At the r²SCAN level, Au1 In1 S2 (space group R-3m, #166) (600 K) shows a median v_g of heat-carrying phonons along the κ_max direction of 2.2 km s⁻¹ and a median relaxation time of heat-carrying phonons along the highest-κ direction of 18 ps.

At the r²SCAN+rVV10 level, Tl3CdPu2S6 (space group C2/m) shows a principal component of the electric field gradient at the cadmium site of -1.76 ×10²¹ V/m² and a η_Q(Cd) of 0.97.

At the r²SCAN level, Sc8 Si1 Te3 (space group Pm, #6) shows a density of states at the Fermi energy including spin-orbit interaction of 0.57 per eV per atom.

At the r²SCAN level, Ba4CaGd3Y4O15 (space group Pm) shows a bulk modulus B_0 of 105 GPa.

According to r²SCAN+rVV10, Ge1 Hg1 I6 Np1 (space group P312, #149) has a hull distance of 129 meV per atom, a cohesive energy per atom of 2.71 eV per atom, a calculated density of 5.39 g/cc and a formation energy with SOC of -0.638 eV per atom.

According to r²SCAN, F3 Gd2 N1 (space group Ibam, #72) has a critical temperature for antiferromagnetic order of 4.1 K, a magnetic ordering temperature in the mean-field approximation of 9.0 K, a T_CW of -10 K, a magnon energy bandwidth of 0.60 meV, a maximum spin wave speed c_max of 0.19 km s⁻¹ and a lowest magnon velocity of 0.12 km s⁻¹.

According to BEEF-vdW, Co2 Ge1 Ni2 Sn1 (space group Pmc21, #26) has a computed bandgap of 0.00 eV.

At the r²SCAN+rVV10 with HSE06 band edges level, Ia-3 Sc2O3(110) on Pmc21 ScAlN2(110) [wurtzite (10-10)] shows a valence-band edge of Sc2O3 above that of ScAlN2 of -1.54 eV and a conduction-band edge of Sc2O3 above that of ScAlN2 of -0.07 eV.